Simulation summary

When FrCmPo2 (R-3m) is calculated with r²SCAN+rVV10, the unit cell volume (hexagonal axes) is 525.2 Å³ and the number of atoms in the cell is 12.
When K2Ir2TeSe3 (Cm) is calculated with MACE-MPA-0 (machine-learned potential), the unit cell volume is 395.6 Å³, the number of atoms in the cell is 16 and the volume per atom is 24.73 Å³.
We ran DFT (PBEsol) on Mn4GaAl (P4/mmm) and found that its unit cell volume is 67.44 Å³ and its number of atoms in the cell is 6.
We ran PBE+D3(BJ) on AgBiPCl (Pmn21) and found that its unit cell volume (8 atoms) is 185.3 Å³.